Simulation summary

Within r2SCAN, BeZnHgTe3 in Cc is found to have a volume of the unit cell of 679.5 Å³ and a number of atoms in the cell of 24. rock-salt SiC in Fm-3m was studied in PBE, where its volume of the unit cell equals 66.66 Å³ and its number of formula units Z equals 4. Within r2SCAN+rVV10, Zn2Sn2Sb3N in C2 is found to have a volume of the unit cell of 406.1 Å³, a number of atoms in the cell of 16 and a volume per atom of 25.38 Å³. Ta3NbMo2C6 in P3m1 was studied in HSE06, where its volume of the unit cell (12 atoms) equals 128.6 Å³.